Calculated properties

[DFT-HSE06] In5AlSb6 (Pm): E_f = -0.23 eV per atom
[DFT-PBEsol] MnFeIr4Co2 (Pmmm), 1 + 1 superlattice: E_f = -0.07 eV per atom
[DFT-r2SCAN] Sr3Ga2Si3 (Cmcm): E_f = -0.46 eV per atom
[DFT-PBEsol] Sc3BiSbTe (P2/c), 2 + 2 superlattice: E_f = -0.98 eV per atom
[DFT-r2SCAN] GaAlSiO5 (Pnma): E_f = -2.81 eV per atom
[DFT (LDA)] Hg2SeTe (I-42d): E_f = -0.17 eV per atom
[r2SCAN+rVV10] CsTl(SeH)2 (I4/m): E_f = -0.55 eV per atom
[DFT-r2SCAN] Ni6Cu5Si (Cmmm): E_f = -0.09 eV per atom